DFT results

We ran Meep, on r2SCAN+U with the gap of HSE06 on Bi25FeO40 in P23 and found that its wire-grid extinction ratio at 248 nm is 20.3 dB and its wire-grid transmittance at 248 nm is 48 %. We ran Meep, on r2SCAN+D4 with the gap of HSE06 on platinum disulfide in R-3m and found that its wire-grid extinction ratio at 248 nm is 26.9 dB and its wire-grid transmittance at 248 nm is 45 %.